Computed values

- Tl2Be15Ge15P32 [P-4, tetragonal]: r2SCANh conventional cell volume 1146 Å³, number of formula units Z 1
- aluminum orthoborate (AlBO3) [P-62c, hexagonal]: DFT-r2SCAN unit cell volume 168.0 Å³, number of atoms in the cell 20, volume per atom 8.400 Å³
- WMoC [Pca21]: MACE-MPA-0 (machine-learned potential) conventional cell volume 150.9 Å³, number of formula units Z 4
- LaB2N3 [P-62m, hexagonal]: DFT-r2SCAN cell volume V (6 atoms) 69.00 Å³